compound & symmetry & functional & splitting of the top two valence bands [eV] \\
\hline
C₆H₈ClCuN₂ & C2/c, no. 15 & r2SCAN+rVV10 & 0.00 \\
ReMg₂LiH₆ & R-3m, no. 166 & r²SCAN & 0.04 \\
Pa₂PbSe₆ & P-31m, no. 162 & r2SCAN+rVV10 & 0.65 \\
K₂RbCsI₄ & P2/m, no. 10 & r2SCAN+rVV10 & 0.00 \\
InTlFr₂Br₆ & Fm-3m, no. 225 & r2SCAN+rVV10 & 0.88 \\
LiTlI4 & I-4 & r2SCAN+rVV10 & 0.00 \\
K2HfI2Br4 & I4/mmm & r2SCAN+rVV10 & 0.00 \\
Ir₅Nb₄Sb₅ & I-4, no. 82 & r²SCAN & 0.03 \\